Calculated properties

* In3Ga2Bi4 (C2/m): r2SCAN+rVV10 reflectance (450 nm) 75 %, reflectance (550 nm) 75 %, reflectance (633 nm) 74 %, reflectance (650 nm) 74 %
* YCuGa2 (R-3m): r²SCAN reflectance (450 nm) 39 %, reflectance (550 nm) 41 %, reflectance (633 nm) 46 %, reflectance (650 nm) 47 %
* Ag2 Mg1 Pd2 (No. 12): r²SCAN reflectance (450 nm) 51 %, reflectance (550 nm) 53 %, reflectance (633 nm) 58 %, reflectance (650 nm) 60 %
* Ag1 Cu2 Pd6 (No. 187): r²SCAN reflectance (450 nm) 58 %, reflectance (550 nm) 62 %, reflectance (633 nm) 64 %, reflectance (650 nm) 65 %
* Cs(NH3)2Te (C2/c): r2SCAN+rVV10 reflectance (450 nm) 16 %, reflectance (550 nm) 9 %, reflectance (633 nm) 9 %, reflectance (650 nm) 15 %
* Ta3SiS6 (P63/mcm): r²SCAN reflectance (450 nm) 43 %, reflectance (550 nm) 40 %, reflectance (633 nm) 38 %, reflectance (650 nm) 37 %
* Rh7 Sb6 Tb4 (No. 229): r²SCAN reflectance (450 nm) 43 %, reflectance (550 nm) 49 %, reflectance (633 nm) 55 %, reflectance (650 nm) 55 %
* Ag1 Ga4 In3 Sr2 (No. 115): r²SCAN reflectance (450 nm) 56 %, reflectance (550 nm) 60 %, reflectance (633 nm) 54 %, reflectance (650 nm) 54 %
* Ba1 Ga2 Sn4 (No. 65): r²SCAN reflectance (450 nm) 70 %, reflectance (550 nm) 68 %, reflectance (633 nm) 71 %, reflectance (650 nm) 71 %
* La6 S2 Sb1 Se3 (No. 12): r2SCAN+rVV10 reflectance (450 nm) 22 %, reflectance (550 nm) 20 %, reflectance (633 nm) 15 %, reflectance (650 nm) 16 %
* Co1 Ga3 Sc1 (No. 221): r²SCAN reflectance (450 nm) 52 %, reflectance (550 nm) 51 %, reflectance (633 nm) 51 %, reflectance (650 nm) 51 %
* Au8 Cu1 Pt2 (No. 12): r²SCAN reflectance (450 nm) 54 %, reflectance (550 nm) 59 %, reflectance (633 nm) 62 %, reflectance (650 nm) 63 %
* As1 Se4 Te1 (No. 12): r2SCAN+rVV10 reflectance (450 nm) 54 %, reflectance (550 nm) 51 %, reflectance (633 nm) 46 %, reflectance (650 nm) 45 %
* Pt1 Sr1 Zn2 (No. 63): r²SCAN reflectance (450 nm) 48 %, reflectance (550 nm) 60 %, reflectance (633 nm) 65 %, reflectance (650 nm) 65 %
* Ag1 Ca1 Cu1 In1 (No. 216): r²SCAN reflectance (450 nm) 60 %, reflectance (550 nm) 77 %, reflectance (633 nm) 78 %, reflectance (650 nm) 78 %
* B1 Pd1 Pt4 (No. 15): r²SCAN reflectance (450 nm) 54 %, reflectance (550 nm) 63 %, reflectance (633 nm) 67 %, reflectance (650 nm) 68 %